Calculated properties

We ran DFT-r2SCAN on Gd3NiAlS7 in P6_3 and found that its B/G ratio is 1.80, its longitudinal sound velocity is 4.69 km/s, its transverse acoustic velocity is 2.65 km/s, its mean sound velocity vm is 2.95 km/s, its Debye temperature (ΘD) is 319 K and its minimum lattice thermal conductivity is 0.74 W/(m K). When Hf3Ni4P4 in Immm is calculated with DFT-r2SCAN, the reflectance at 450 nm is 43 %, the reflectance at 550 nm is 47 %, the reflectance at 633 nm is 48 % and the reflectance at 650 nm is 50 %. When AcHIBr in R3m is calculated with r2SCAN+SOC, the VB spin splitting is 320 meV, the spin splitting of the conduction band is 1 meV and the k-linear conduction-band spin-splitting coefficient is 0.07 eV Å. When Ba2BiInS5 in Cmc2_1 is calculated with G0W0 with the Wannier-Mott model (from r2SCAN) (remark: estimated for the indirect exciton, with the direct one at 2.98 eV, and with the binding by the Wannier-Mott model), the theoretical Eg^opt (G0W0+BSE) is 2.53 eV. Measurements on Ba2BiInS5 (Cmc21) find a band gap of 1.55 eV. When La3Ag3Al2 in Cmcm is calculated with DFT-r2SCAN, the mass per unit volume is 6.45 g/cm³, the ΔE vs. competing phases is 33 meV atom⁻¹, the energy of cohesion is 3.81 eV per atom and the density of states at the Fermi level is 0.74 per eV per atom. We ran DFT (LDA) on KLiTlAs in R3m and found that its formation energy is -0.43 eV per atom. We ran r2SCAN+rVV10 on C7H9Cl3GaN in P-1 and found that its hole effective mass at 3° from the a axis is 2.4 m₀, its hole mass 18° off [01−1] is 28 m₀ and its hole mass 18° off [1−1−1] is 42 m₀. When Li2CeTeO6 in R-3 is calculated with DFT-r2SCAN, the energy separation to the next conduction band is 0.05 eV, the hole effective mass is 2.3 m₀, the hole density-of-states effective mass is 8.1 m₀, the VB effective density of states at 300 K is 5.8e+20 cm^-3 and the splitting of the top two valence bands is 0.21 eV. When HfSSe on Mo0.25W0.75Se2 is calculated with HSE06 with r2SCAN's spin-orbit shift, the theoretical bandgap of Mo0.25W0.75Se2 is 1.741 eV and the theoretical bandgap of HfSSe is 1.411 eV. When Hf6MnAs2 in P-62m is calculated with DFT-r2SCAN, the cell volume per atom is 19.0 Å^3/atom. We ran DFT-r2SCAN on TaRu5 in Cmmm and found that its average QTAIM charge of Ta is 1.43 e and its average QTAIM charge of Ru is -0.29 e. When MoO2Cl2 in C2/m is calculated with r2SCAN with independent particles and HSE06's gap, at long wavelengths, the static birefringence Δn (IPA) is 0.259 and the static refractive index in the independent-particle approximation is 2.12. We ran DFT-r2SCAN on Sc2TiRu3 in P4/mmm and found that its unscreened Drude plasma frequency ħω_p is 6.33 eV, its unscreened plasma energy (minimum over polarisation directions) is 6.10 eV, its energy of the lowest-lying plasmon is 11.15 eV, its solar-weighted absorptance of an optically thick sample is 42 %, its luminous transmittance of a 10 nm thick film is 21 % and its hyperbolic spectral bandwidth Δ(ħω) is 0.00 eV. When InGaAl2Sb2As2 in Cm (+1.2% uniaxial strain along [010]) is calculated with DFT-r2SCAN, the lowest zone-center optical phonon frequency (negative if imaginary) is 42.61 cm^-1. When a neutral Ti interstitial in Ti8N3O in C2/m (36-atom cell) is calculated with DFT-HSE06, the average DOS within approximately ±0.4 eV of the Fermi level is 0.399 states/eV per atom. We ran r2SCAN+rVV10 on C14H12BBrN2O2 in C2/m and found that its energy above the hull (EAH) is 248 meV atom⁻¹, its energy of cohesion is 5.18 eV per atom and its mass per unit volume is 1.67 g/cm³. We ran DFT-r2SCAN on Ni2PdSb6 in P-31m and found that its number of electrons in occupied 5p states per Sb atom is 3.3 and its EF-referenced center of mass of the occupied Sb 5p partial DOS is -3.31 eV. We ran DFT-r2SCAN on Si-wadeite (K2Si4O9) (at 600 K) and found that its lattice thermal conductivity along the a axis is 2.2 W/(m K), its lattice contribution to the b-axis thermal conductivity is 2.2 W/(m K) and its κL along c is 4.0 W/(m K). When Cs4PuO5 in I4 is calculated with r2SCAN+U, the formation energy is -2.11 eV per atom. When Ni4Cu3Ga2 in P-3m1 is calculated with DFT-r2SCAN, the formation energy is -0.19 eV per atom. We ran r2SCAN with HSE06 band edges on the point defect Mn_Zn in spinel ZnIn2O4 (remark: further charges may be stable; Its formation energy is below zero at every Fermi level, so either the crystal takes up this defect in bulk, or a competing phase that would limit it isn't listed) and found that its (+3/+2) CTL above the VBM is 0.99 eV, its (+3/+2) CTL below the CBM is 1.96 eV, its (+2/+1) CTL above the VBM is 1.18 eV, its (+2/+1) CTL below the CBM is 1.78 eV, its (+1/0) CTL above the VBM is 1.58 eV and its (+1/0) CTL below the CBM is 1.37 eV. We ran r2SCAN+rVV10 on K2HfSb2O6 in P-3m1 and found that its m* of holes parallel to the (001) plane is 1.6 m₀ and its mh* along c is 1.2 m₀. We ran r2SCAN+rVV10 with HSE06 band edges on the point defect H_i in SrCa8As6 in R-3 (in the growth that favours it most) and found that its formation energy in the +1 charge state with the Fermi level at the valence band maximum is 0.62 eV and its formation energy in the -1 charge state with the Fermi level at the valence band maximum is 2.09 eV. When BiIn2TaO8 in Cmmm is calculated with r2SCAN+SOC, the VB spin splitting is 0.00 meV, the valence-band spin-splitting coefficient α is 0.00 eV Å, the spin splitting of the conduction band is 0.00 meV and the k-linear conduction-band spin-splitting coefficient is 0.00 eV Å. When BaSi2P2 in P42mc is calculated with r2SCAN+SOC (remark: The undoped crystal's own electrons and holes change the coefficient by 10 μV/K or more up to 10¹⁸ per cm³ at 900 K, and the second set's often at heavier doping and lower temperature too. Those values hang on the gap, and on giving electrons and holes the same relaxation time. r2SCAN usually makes a gap too narrow. HSE06 gives these bands a gap of 1.33 eV), the thermopower of the undoped material at 600 K assuming DOS-proportional scattering is 733 uV/K and the thermopower of the undoped material at 900 K assuming DOS-proportional scattering is 488 uV/K. When NiAl (110) on a hexagonal MoS2 (0001) substrate is calculated with r2SCAN+rVV10, the shortest nearest-neighbour distance across the interface is 2.23 Å and the interfacial dipole is -0.08 eV. We ran MS-PBEl on Hf2VS4Te2 in C2/m (remark: doubtful: the run may have ended in a false, metastable or unconverged electronic or spin state) and found that its net magnetization is 0.00 Bohr magnetons per atom. We ran r2SCAN+U shifted to the HSE06 gap on RbCr3O5 in C2/m and found that its direct optical absorption onset E_onset at 1 μm⁻¹ is 4.48 eV, its theoretical energy difference ΔE (absorption onset minus band gap) is 0.49 eV, its direct optical absorption onset E_onset at 10 μm⁻¹ is 4.75 eV, its coefficient of direct absorption for 589 nm light is 0.00 per μm and its theoretical maximum power conversion efficiency of a 0.5 μm thick solar cell from direct absorption is 0.0 %. When Bi3As in Pmm2 is calculated with r2SCAN+rVV10, the formation energy is 0.04 eV per atom. When K2CePuO4 in P2/m is calculated with r2SCAN+U, the cell volume per atom is 17.7 Å^3/atom. We ran DFT-r2SCAN on Ca2YPt4Ga3 in P-4m2 and found that its unscreened Drude plasma frequency ħω_p is 3.25 eV, its unscreened plasma energy (minimum over polarisation directions) is 2.95 eV, its energy of the lowest-lying plasmon is 12.95 eV, its plasmonic figure of merit −ε′/ε″ at 633 nm is 0.48, its solar-weighted absorptance of an optically thick sample is 41 % and its luminous transmittance of a 10 nm thick film is 38 %. When C13H11ClN2O2 in P-1 is calculated with r2SCAN+rVV10, the number of electrons in occupied 2p states per N atom is 2.6, the centroid of the occupied N 2p PDOS (E_VBM = 0) is -7.35 eV, the number of electrons in occupied 3p states per Cl atom is 5.7 and the centroid of the occupied Cl 3p PDOS (E_VBM = 0) is -0.45 eV.